First-principles data

| Formula | Symmetry | Case | Theory | Remark | Result |
|---|---|---|---|---|---|
| GaAlSb2 | I-42d, #122 | substitutional iron on the gallium site | r2SCAN+rVV10 with HSE06 band edges | - | (0/-1) CTL above the VBM 0.50 eV; (0/-1) CTL below the CBM 0.91 eV; (-1/-2) CTL above the VBM 1.25 eV; (-1/-2) CTL below the CBM 0.17 eV |
| Ba(AsF6)F | P-1, #2 | hydrogen interstitial | DD-RSH-CAM | - | (+1/-1) CTL above the VBM 7.47 eV; (+1/-1) CTL below the CBM 3.01 eV |
| cubic Sc2O3 | Ia-3, #206 | pair made of substitutional magnesium on the scandium site and a scandium-site vacancy | PBE0 | Mg_Sc–v_Sc(-4) may not be converged | (-1/-4) CTL above the VBM 2.54 eV |
| CaAgSbTe3 | P21/m, #11 | substitutional nitrogen on the tellurium site, Wyckoff position 2e at (0.58, 0.25, 0.34) | r2SCAN+rVV10 with HSE06 band edges | - | (0/-1) CTL above the VBM 0.00 eV; (0/-1) CTL below the CBM 1.21 eV |
| TiO2 glass | - | substitutional hafnium on the titanium site, averaged over sites | hybrid DFT (HSE06) | this method failed its lab check; a learned potential made the glass | (+1/0) CTL above the VBM 0.81 eV; (+1/0) CTL below the CBM 3.43 eV |
| 4H-SiC | P63mc, #186 | pair made of the fluorine interstitial and the fluorine interstitial | hybrid DFT (HSE06) | the host may rearrange around F_i–F_i(+2) | (+2/0) CTL above the VBM 0.78 eV; (+2/0) CTL below the CBM 2.36 eV |
| Ag2BeGeSe4 | I-4, #82 | selenium-site vacancy | r2SCAN with HSE06 band edges | - | (+2/+1) CTL above the VBM 0.21 eV; (+2/+1) CTL below the CBM 1.48 eV; (+1/0) CTL above the VBM 0.39 eV; (+1/0) CTL below the CBM 1.30 eV; (0/-2) CTL above the VBM 1.47 eV; (0/-2) CTL below the CBM 0.23 eV |
| InSiTe3 | P-31m, #162 | substitutional bromine on the tellurium site | hybrid DFT (HSE06) | further charges may be stable | (+1/0) CTL above the VBM 0.94 eV; (+1/0) CTL below the CBM 0.02 eV |
| LiCl·H2O | Cmcm, #63 | chlorine-on-oxygen antisite defect | r2SCAN with HSE06 band edges | - | (+1/-1) CTL above the VBM 3.35 eV; (+1/-1) CTL below the CBM 3.59 eV |
| Ba2Ti4O9F2 | C2/m | Nb on Ti's site, site 4i at 0.12 0 0.55 | hybrid DFT (HSE06) | - | (+1/0) CTL above the VBM 3.76 eV; (+1/0) CTL below the CBM 0.35 eV |
| ZnGa2GeN4 | I-42m | Ge on Ga's site | hybrid DFT (HSE06) | - | (+1/0) CTL above the VBM 2.96 eV; (+1/0) CTL below the CBM 0.03 eV |
| orthorhombic SnSe | Pnma, #62 | substitutional nitrogen on the selenium site | hybrid DFT (HSE06) | - | (0/-1) CTL above the VBM 0.00 eV; (0/-1) CTL below the CBM 1.05 eV |
| PrHo3S6 | P21/m, #11 | hydrogen interstitial | DD-RSH-CAM | 4f levels left out | (+1/-1) CTL above the VBM 1.61 eV; (+1/-1) CTL below the CBM 0.48 eV |
| Sr2ZnP2 | Ibam, #72 | substitutional erbium on the strontium site | r2SCAN+rVV10 with HSE06 band edges | 4f levels left out | (+1/0) CTL above the VBM 1.37 eV; (+1/0) CTL below the CBM 0.03 eV |
| In7AlP8 | F-43m | C on P's site, site 16e at 0.88 0.88 0.88 | hybrid DFT (HSE06) | - | (0/-1) CTL above the VBM 0.06 eV; (0/-1) CTL below the CBM 1.64 eV |
| Dy2ZnS4 | Pnma, #62 | zinc-on-dysprosium antisite defect, site 4a: 0 0 0 | r2SCAN with HSE06 band edges | 4f levels left out | (+3/0) CTL above the VBM 0.56 eV; (+3/0) CTL below the CBM 2.77 eV; (0/-1) CTL above the VBM 0.68 eV; (0/-1) CTL below the CBM 2.64 eV |
| Ag2BeSiS4 | I-4, #82 | sulfur-on-silicon antisite defect | r2SCAN with HSE06 band edges | - | (+2/+1) CTL above the VBM 0.24 eV; (+2/+1) CTL below the CBM 3.14 eV; (+1/0) CTL above the VBM 0.96 eV; (+1/0) CTL below the CBM 2.42 eV; (0/-1) CTL above the VBM 1.53 eV; (0/-1) CTL below the CBM 1.85 eV |
| MgTeO4 | P2/c, #13 | substitutional nitrogen on the oxygen site, 4g site at (0.28, 0.4, 0.07) | r2SCAN with HSE06 band edges | further charges may be stable | (0/-1) CTL above the VBM 2.40 eV; (0/-1) CTL below the CBM 1.22 eV |
| Cd4ZnS5 | R3m, #160 | sulfur-on-cadmium antisite defect, site 3a: 0 0 0.2 | hybrid DFT (HSE06) | - | (+2/+1) CTL above the VBM 0.11 eV; (+2/+1) CTL below the CBM 2.09 eV; (+1/0) CTL above the VBM 0.72 eV; (+1/0) CTL below the CBM 1.47 eV; (0/-1) CTL above the VBM 1.82 eV; (0/-1) CTL below the CBM 0.38 eV |
| GeSb2Te4 | R3m, #160 | antimony interstitial | r2SCAN+rVV10 with HSE06 band edges | further charges may be stable | (+3/+2) CTL above the VBM 0.25 eV; (+3/+2) CTL below the CBM 0.15 eV; (+2/+1) CTL above the VBM 0.26 eV; (+2/+1) CTL below the CBM 0.14 eV; (+1/0) CTL above the VBM 0.40 eV; (+1/0) CTL below the CBM 0.00 eV |
| antifluorite Na2Se | - | lithium interstitial | DD-RSH-CAM | - | (+1/0) CTL above the VBM 4.21 eV; (+1/0) CTL below the CBM 0.09 eV |
| β-Ga2O3 | C2/m, #12 | pair made of substitutional carbon on the oxygen site and the lithium interstitial | PBE0 | the host may rearrange around C_O–Li_i(+3); the host may rearrange around C_O–Li_i(+4) | (+4/+3) CTL above the VBM 2.17 eV |
| Ta2O5 glass | - | substitutional niobium on the tantalum site, averaged over sites | DFT (r2SCAN) | the same calculation in HSE06 failed its lab check; a learned potential made the glass | (+1/0) CTL above the VBM 0.07 eV; (0/-1) CTL above the VBM 3.44 eV; (-1/-2) CTL above the VBM 3.89 eV |
| CaAg2SiSe4 | I222, #23 | silver-site vacancy | r2SCAN+rVV10 with HSE06 band edges | Its formation energy is below zero at every Fermi level, so either the crystal takes up this defect in bulk, or a competing phase that would limit it isn't listed | (0/-1) CTL above the VBM 0.02 eV; (0/-1) CTL below the CBM 0.78 eV |
| SrMg2Bi2 | P-3m1 | interstitial H | r2SCAN+rVV10 with HSE06 band edges | - | (+1/-1) CTL above the VBM 0.20 eV; (+1/-1) CTL below the CBM 0.93 eV |
| SrSeO3 | P21/m, #11 | oxygen-site vacancy, Wyckoff position 2e at (0.83, 0.25, 0.89) | r2SCAN with HSE06 band edges | further charges may be stable | (+2/+1) CTL above the VBM 1.45 eV; (+2/+1) CTL below the CBM 3.70 eV; (+1/0) CTL above the VBM 1.96 eV; (+1/0) CTL below the CBM 3.19 eV |
| monoclinic HfO2 | - | pair made of substitutional nitrogen on the oxygen site and substitutional strontium on the hafnium site | DFT (r2SCAN) | N_O–Sr_Hf(0) has rearranged away from the named sites; the host may rearrange around N_O–Sr_Hf(0) | (+2/0) CTL above the VBM 1.08 eV; (0/-1) CTL above the VBM 1.49 eV |
| HTeO3 | Pna21 | O vacancy, site 4a at 0.15 0.84 0.22 | r2SCAN+rVV10 with HSE06 band edges | further charges may be stable | (+2/+1) CTL above the VBM 0.61 eV; (+2/+1) CTL below the CBM 3.35 eV; (+1/0) CTL above the VBM 0.62 eV; (+1/0) CTL below the CBM 3.34 eV |
| BeZnSn2As4 | I-4, #82 | substitutional oxygen on the arsenic site | r2SCAN with HSE06 band edges | further charges may be stable | (+1/-1) CTL above the VBM 0.33 eV; (+1/-1) CTL below the CBM 0.82 eV |
| MgZn7O8 | Cm, #8 | substitutional cobalt on the magnesium site | r2SCAN with HSE06 band edges | - | (+2/+1) CTL above the VBM 0.34 eV; (+2/+1) CTL below the CBM 2.48 eV; (+1/0) CTL above the VBM 1.52 eV; (+1/0) CTL below the CBM 1.30 eV |
| HfZrO4 | Pc, #7 | pair made of substitutional strontium on the hafnium site and substitutional strontium on the hafnium site, compositionally ordered alloy | hybrid DFT (HSE06) | Sr_Hf–Sr_Hf(-4) can rearrange into a lower defect | (-2/-4) CTL above the VBM 1.67 eV; (-2/-4) CTL below the CBM 3.91 eV |
| TeSe | P1 | F on Se's site, site 1a at 0.5 0.23 0.68 | DD-RSH-CAM | - | (+1/0) CTL above the VBM 0.48 eV; (+1/0) CTL below the CBM 0.41 eV; (0/-1) CTL above the VBM 0.53 eV; (0/-1) CTL below the CBM 0.35 eV |